Computed values

Pr2Co2I(10-11) surface (#194) (top layer Pr, then Co, Co, Pr and I) was studied in r2SCAN+rVV10, where its perpendicular relaxation of the outermost praseodymium atoms away from the slab's central plane equals 0.00 Å. Within r2SCAN, Y2CoNi3Ge4 (#115) is found to have an elastic constant C11 of 220 GPa, an elastic constant C12 of 60.1 GPa, an elastic constant C13 of 104 GPa, an elastic constant C33 of 202 GPa, an elastic constant C44 of 74.0 GPa and an elastic constant C66 of 50.9 GPa. CrB-type SrGe was studied in r2SCAN, where its phonon energy at 50% accumulation of the 77 K electrical resistivity equals 14 meV. Within rVV10, SnH2F2 (#4) is found to have an a-axis lattice constant of 5.241 Å, a cell parameter along the b axis of 5.229 Å and a c-axis length of 5.694 Å.